compound, symmetry, case, method, V/N [Å³/atom]
Hf₂Ti₂IrCu, No. 123, biaxially strained by -1.2% in the (001) plane, DFT-LDA, 16
Ca₁₆La₇BeSb₈O₄₈, No. 1, -, r²SCANh, 14